cubic PdCuIn2 intermetallic in Fm-3m, #225; LDA; unit cell volume (Z = 4): 261.3 Å³
TiAg3 in Fm-3m; MACE-MPA-0 (machine-learned potential); unit cell volume: 284.3 Å³; number of atoms in the cell: 16
tetragonal Ga2Al2PSb3 in P-4m2, #115; PBEsol; unit cell volume: 213.4 Å³; number of atoms in the cell: 8
orthorhombic sodium copper arsenide (Na2CuAs) in Cmcm, #63; PBEsol; unit cell volume: 327.8 Å³; number of formula units Z: 4
monoclinic silver manganese oxide (Ag3Mn2O8) in C2/m, #12; r2SCAN; unit cell volume: 333.6 Å³; number of formula units Z: 2; volume per atom: 12.83 Å³
trigonal platinum zinc silicide (Pt2Zn2Si) in P-3m1, #164; r2SCAN+SOC; unit cell volume: 77.77 Å³; number of atoms in the cell: 5; volume per atom: 15.55 Å³
Zn3As2 in Pn-3m; HSE06; unit cell volume: 205.2 Å³; number of atoms in the cell: 10
trigonal sodium lithium zinc sulfide (NaLiZnS2) in P3m1, #156; r2SCAN+rVV10; unit cell volume (5 atoms): 89.55 Å³; volume per atom: 17.91 Å³